DFT results

G0W0@r2SCAN run on ErAlF6 [#225] (remark: 4f levels left out) finished: one-shot GW band gap = 12.30 eV
G0W0@r2SCAN run on LaAcN2 [#31] finished: one-shot GW band gap = 1.54 eV